formula; symmetry; method; result
Li₃YNp₂Se₆; C2/m, No. 12; r2SCAN; "effective mass of holes in the b direction 0.63 m_e; hole effective mass along the a axis 0.66 m_e; hole effective mass mh* normal to the (001) plane 8.7 m_e"
Ca₆N₃I₂Cl; P3̄m1, No. 164; r2SCAN; "hole eff. mass (ab plane) 2.6 m_e; c-axis hole effective mass 21 m_e"
C₁₄H₁₁Br₂N; P2₁, No. 4; r²SCAN+rVV10; "valence-band hole effective mass at an angle of 2° to a 4.7 m_e; effective mass of holes in the b direction 7.8 m_e; hole effective mass at 2° from the normal to the ab plane 25 m_e"
Sr2SmCu2TaO8; P4/mmm; r2SCAN; "hole eff. mass (ab plane) 0.49 m_e; c-axis hole effective mass 9.8 m_e"